BEEF-vdW, on RPBE's structures predicts that the (110) surface of Ti2PdCu2 (space group Immm) (slab: large) has a CO adsorption energy (BEEF-vdW) of -2.00 eV.